First-principles data

Compound & Space group & Case & experiment & Method & Remark & Result \\
\hline
cubic AlN & F$\bar{4}$3m & -2% axial strain in the [110] direction & - & PBEsol & - & energy relative to the unstrained cell 4.284 meV/atom; uniaxial stress, positive in tension -6.577 GPa \\
VPSe & Immm & - & - & HSE06 & - & computed band gap 0.00 eV \\
FeNi$_{2}$Pd$_{9}$ & P4/mmm & - & - & r2SCAN+SOC & - & spin magnetisation 0.58 T \\
La$_{0.1818}$Si$_{0.1818}$O$_{0.6364}$ glass & - & La-site vanadium, site-averaged & - & HSE06 & this method missed its lab check; a learned potential made the glass & vertical level above valence band (charge 0 to +1) 0.99 eV; vertical level below conduction band (charge 0 to +1) 4.84 eV; vertical level above valence band (charge -1 to 0) 2.23 eV; vertical level below conduction band (charge -1 to 0) 3.60 eV \\
Na₂Cr₂US₆ & C2/m, monoclinic & - & - & r2SCAN & - & electron density of states mass 1.4 m_e; effective density of conduction states at 300 K 4.3e+19 per cm³; distance to the next conduction band of its spin 0.48 eV; distance to the conduction bottom of the other spin 0.90 eV; hole mass 3.8 m_e; hole density of states mass 3.5 m_e \\
CoSn$_{2}$V$_{3}$(PO$_{4}$)$_{6}$ & P1 & - & - & r2SCAN+U & - & net magnetic moment 0.17 μB/atom \\
monoclinic InTaO$_{4}$ & - & biaxially strained by +0.5% in the (001) plane & - & r2SCAN & - & lowest optical phonon at the zone centre (negative if imaginary) 107.5 cm⁻¹ \\
CaIrGe2Si & I4mm & - & - & r2SCAN & - & absorption of a small sphere in water (400 to 700 nm) 17 μm²/μm³; absorption of a small sphere in water (700 to 1350 nm) 4.0 μm²/μm³ \\
P63/mmc MoSe2(0001) on I4/mmm Na2HgO2(001) & - & - & - & r2SCAN+rVV10 & - & work of separation 0.32 J/m²; shortest distance across 2.99 Å; interface dipole 0.58 eV \\
Cs$_{2}$S$_{2}$ & Immm & temperature: 300, mass of: S, mass: 127.6 & - & Boltzmann equation in r2SCAN, with S's mass set to 127.6 & - & mean lattice thermal conductivity at 300 K by the Boltzmann equation in r2SCAN, with one element's mass changed 0.93 W/(m K); lattice thermal conductivity in its best direction at 300 K by the Boltzmann equation in r2SCAN, with one element's mass changed 1.35 W/(m K); lattice thermal conductivity in its worst direction at 300 K by the Boltzmann equation in r2SCAN, with one element's mass changed 0.70 W/(m K); ratio of the best direction's lattice thermal conductivity to the worst's at 300 K by the Boltzmann equation in r2SCAN, with one element's mass changed 1.93; mean lattice thermal conductivity with one isotope of each element at 300 K by the Boltzmann equation in r2SCAN, with one element's mass changed 0.93 W/(m K); mean width of the phonons, as a share of their frequency, at 300 K by the Boltzmann equation in r2SCAN, with one element's mass changed 5.56 % \\
monolayer WSe2 on NbSe2 & - & - & - & r2SCAN+rVV10 & - & unrelaxed work of separation 0.310 J/m²; spacing 3.42 Å; work function of the contact 5.80 eV; change of vacuum level on adding the sheet -0.473 eV \\
IrF$_{4}$ & Fdd2 & - & - & r2SCAN & - & highest mode slope -0.7 cm-1/GPa; highest mode Gruneisen parameter -0.04; least Gruneisen parameter of modes from 50 cm-1 -0.05; bulk modulus 34 GPa \\
Mn4Be3S6Se & R3m & - & - & r2SCAN & - & formation energy -1.01 eV/atom \\
YNiGa$_{2}$Al$_{4}$ & P4/mmm & - & - & r2SCAN & - & reflectance (450 nm) 53 %; reflectance (550 nm) 54 %; reflectance (633 nm) 52 %; reflectance (650 nm) 52 % \\
SrNbSbO$_{6}$ & P$\bar{3}$1c & - & - & r2SCAN & - & electrons per atom (filled shells, Nb 4d) 2.5; band centre from the valence band top (filled shells, Nb 4d) -3.09 eV; electrons per atom (filled shells, Sb 5s) 0.7; band centre from the valence band top (filled shells, Sb 5s) -7.04 eV; electrons per atom (filled shells, Sb 5p) 1.0; band centre from the valence band top (filled shells, Sb 5p) -4.02 eV \\
LiSr$_{2}$InB$_{4}$O$_{10}$ & P2$_{1}$/c & - & - & r2SCANh & - & formation energy -2.74 eV/atom \\
Mn$_{2}$AlC(10$\bar{1}$0) & P6$_{3}$/mmc & - & - & PBEsol & - & surface energy 1.97 J/m2 \\
InSCl & P2$_{1}$/c & - & - & r2SCAN+rVV10 & - & formation energy -1.08 eV/atom \\
ZnMoO$_{4}$ & P$\bar{1}$ & - & formation enthalpy -1139.7 kJ/mol & PBEsol & - & formation energy -1.84 eV/atom \\
CsRbSe & P4$_{2}$/mmc & - & - & revM11 & - & computed band gap 5.78 eV \\
SrCuScSe$_{3}$ & P2$_{1}$/m & holes & - & r2SCAN+SOC & The undoped crystal's own electrons and holes change the coefficient by 10 μV/K or more up to 10¹⁸ per cm³ at 600 K and up to 10¹⁹ at 900 K, and the second set's often at heavier doping and lower temperature too. Those values, of which some even have their sign reversed, hang on the gap, and on giving electrons and holes the same relaxation time. r2SCAN usually makes a gap too narrow. HSE06 gives these bands a gap of 1.27 eV & Seebeck coefficient at 300 K (doping 1e+18 per cm³) 569 μV/K; Seebeck coefficient at 300 K (doping 1e+19 per cm³) 372 μV/K; Seebeck coefficient at 300 K (doping 1e+20 per cm³) 186 μV/K; Seebeck coefficient at 300 K (doping 1e+21 per cm³) 25 μV/K \\
eta-Ti$_{3}$N$_{2}$(11$\bar{2}$0) & R$\bar{3}$m & 8.9 Å thin film & - & PBEsol & - & density of states within about 0.2 eV of the Fermi level 0.610 states/eV per atom \\
CaAg$_{6}$Zn$_{6}$ & Immm & - & - & r2SCAN & - & field gradient Vzz (Ca) -0.78 ×10²¹ V/m²; field gradient's asymmetry (Ca) 0.24; quadrupole coupling size (Ca) 0.769 MHz; highest NQR line (Ca) 0.164 MHz \\
ordered Ta$_{0.5}$Nb$_{0.5}$Ni$_{3}$ & Pmm2 & - & - & r2SCAN & - & states at Fermi level with spin-orbit coupling 0.61 per eV per atom; cohesive energy with spin-orbit coupling 5.47 eV/atom \\